Calculated properties

When ordered Ga0.7Al0.3 [C2/m, no. 12] is calculated with r²SCAN, the real part of the dielectric constant at a wavelength of 633 nm is -62 and the imaginary part of the dielectric constant at a wavelength of 633 nm is 18.

We ran r²SCAN on Ba2MgAg6Ga [R-3m, no. 166] and found that its real part of the dielectric constant at a wavelength of 633 nm is -12 and its imaginary part of the dielectric constant at a wavelength of 633 nm is 12.

When LaMg2SnSi [I4mm, no. 107] is calculated with r²SCAN, the real part of the dielectric constant at a wavelength of 633 nm is 1.5 and the imaginary part of the dielectric constant at a wavelength of 633 nm is 20.

We ran r2SCAN+rVV10 on PrTe2Se [Cmcm] and found that its real part of the dielectric constant at a wavelength of 633 nm is -3.4 and its imaginary part of the dielectric constant at a wavelength of 633 nm is 2.1.

We ran r²SCAN on Nb3Rh3Pt2 [Pmmm] and found that its real part of the dielectric constant at a wavelength of 633 nm is -3.9 and its imaginary part of the dielectric constant at a wavelength of 633 nm is 39.

When Sc7In3N2 [Cmmm] is calculated with r²SCAN, the real part of the dielectric constant at a wavelength of 633 nm is 5.6 and the imaginary part of the dielectric constant at a wavelength of 633 nm is 19.

We ran r²SCAN on SrAu3Ge [P4/nmm, no. 129] and found that its real part of the dielectric constant at a wavelength of 633 nm is -7.6 and its imaginary part of the dielectric constant at a wavelength of 633 nm is 18.

When Ca4PdAu3 [I4/mmm, no. 139] is calculated with r²SCAN, the real part of the dielectric constant at a wavelength of 633 nm is -7.1 and the imaginary part of the dielectric constant at a wavelength of 633 nm is 8.2.

We ran r²SCAN on Ca5MgIn4 [P4/mmm, no. 123] and found that its real part of the dielectric constant at a wavelength of 633 nm is -6.7 and its imaginary part of the dielectric constant at a wavelength of 633 nm is 12.

When Ca2Au3Zn4Ge [P-4m2] is calculated with r²SCAN, the real part of the dielectric constant at a wavelength of 633 nm is -16 and the imaginary part of the dielectric constant at a wavelength of 633 nm is 20.

We ran r2SCAN+rVV10 on Pt2RhSe6 [C2/m, no. 12] and found that its real part of the dielectric constant at a wavelength of 633 nm is 8.1 and its imaginary part of the dielectric constant at a wavelength of 633 nm is 20.

When Ti4AlCN2 [P6_3/mmc, no. 194] is calculated with r²SCAN, the real part of the dielectric constant at a wavelength of 633 nm is 3.0 and the imaginary part of the dielectric constant at a wavelength of 633 nm is 21.

When Zr6Cu16Al7 [Fm-3m, no. 225] is calculated with r²SCAN, the real part of the dielectric constant at a wavelength of 633 nm is -4.1 and the imaginary part of the dielectric constant at a wavelength of 633 nm is 22.

When Zr2AlC [R-3m, no. 166] is calculated with r²SCAN, the real part of the dielectric constant at a wavelength of 633 nm is 4.0 and the imaginary part of the dielectric constant at a wavelength of 633 nm is 19.

We ran r²SCAN on LiMnNiGe [F-43m, no. 216] and found that its real part of the dielectric constant at a wavelength of 633 nm is 8.8 and its imaginary part of the dielectric constant at a wavelength of 633 nm is 11.

We ran r²SCAN on LiDySn [P63mc] and found that its real part of the dielectric constant at a wavelength of 633 nm is 1.9 and its imaginary part of the dielectric constant at a wavelength of 633 nm is 23.